tetragonal Ti8GaC4 (space group I4/m) by r2SCAN → dNN(Ti–C) 2.09 Å, dNN(Ti–Ga) 2.95 Å